| crystal | space group | system | method | result |
|---|---|---|---|---|
| MgCuAl | Imma | - | r²SCAN | plasma energy 5.49 eV; Fermi velocity v<sub>F</sub> (rms) 9.51 ×10⁵ m/s; figure of merit ρ<sub>0λ</sub> 16.3 ×10⁻¹⁶ Ω m²; minimum unscreened plasma frequency 5.41 eV; ω<sub>p</sub>,max 5.59 eV; product of resistivity and electron mean free path along the most favourable axis 15.8 ×10⁻¹⁶ Ω m² |
| double perovskite WMgLaNaO<sub>6</sub> | C2/m, no. 12 | p-type carriers | HSE06 + spin-orbit coupling | thermoelectric power (TEP) at 900 K with doping of 1e+18 per cubic centimetre 851 μV/K; thermoelectric power (TEP) at 900 K with doping of 1e+19 per cubic centimetre 652 μV/K; thermoelectric power (TEP) at 900 K with doping of 1e+20 per cubic centimetre 454 μV/K; thermoelectric power (TEP) at 900 K with doping of 1e+21 per cubic centimetre 258 μV/K |
| RuAs<sub>2</sub>(101)/ErNiSb(100) interface | - | - | r²SCAN+rVV10 | interfacial work of separation 2.38 J/m²; minimum distance across the interface d<sub>min</sub> 2.37 angstrom; potential step due to the interface dipole 1.24 eV |
| MnNiGd<sub>2</sub>Ca<sub>2</sub>O<sub>8</sub> | Cm, no. 8 | - | HSE | magnitude of the largest Gd magnetic moment within atomic spheres 6.87 μB; magnitude of the largest Mn magnetic moment within atomic spheres 2.65 μB; magnitude of the largest Ni magnetic moment within atomic spheres 1.65 μB |